Calculated properties

1. alpha-ditungsten carbide [P-3m1, No. 164]: DFT (r2SCAN) net magnetic moment 0.00 μB/formula unit
2. NH4H2PCl2 [C2/m, No. 12]: r2SCAN+D4 net magnetic moment 0.00 μB/formula unit